| Compound | Space group | measured | Method | Remark | Result |
|---|---|---|---|---|---|
| ordered Ba0.5Sr0.5TiO3 | Fm-3m, cubic | Ba0.5Sr0.5TiO3 (alloy, Pm-3m): optical gap = 3.96 eV (film) | HSEsol | - | calculated VBM–CBM gap 3.31 eV |
| Rb2LiBrF6 | Pmmn, orthorhombic | - | r2SCAN meta-GGA | - | electron effective mass along [100] 0.92 m₀; electron effective mass me* along the b direction 2.3 m₀; effective electron mass in the c direction 7.0 m₀ |
| Sc4RhPd2Zn | R-3m, rhombohedral | - | r2SCAN meta-GGA | - | ħω_p 4.88 eV; r.m.s. Fermi speed 5.48 ×10⁵ m/s; product of electrical resistivity ρ and carrier mean free path λ 11.9 ×10⁻¹⁶ Ω m²; ωp,min 4.82 eV; largest intraband plasma frequency 4.99 eV; ρλ along the most favorable axis 11.4 ×10⁻¹⁶ Ω m² |
| Ti2GaSi | P21/m | - | r2SCAN meta-GGA | - | reflectivity (450 nm) 48 %; reflectivity (550 nm) 51 %; reflectivity (633 nm) 51 %; reflectivity (650 nm) 50 % |
| La6In5Sn | Immm, orthorhombic | - | r2SCAN meta-GGA | - | C_abs/V of a small sphere in water (400–700 nm) 19 μm²/μm³; C_abs/V of a small sphere in water (700–1350 nm) 4.0 μm²/μm³ |
| TaVNi | Amm2, orthorhombic | - | r2SCAN meta-GGA | - | C_abs/V of a small sphere in water (400–700 nm) 11 μm²/μm³; C_abs/V of a small sphere in water (700–1350 nm) 3.4 μm²/μm³ |
| amorphous Ga0.9Er0.1O1.09N0.27 on top of GaN | - | - | r2SCAN with hybrid band edges | a learned potential made the glass; this method failed a lab check: barrier for electrons; 4f levels left out | electron tunneling barrier 0.286 eV |
| zinc-blende cobalt mononitride | - | - | r2SCAN + spin-orbit coupling | - | m_orb(Co) for M ∥ c 0.038 μ_B |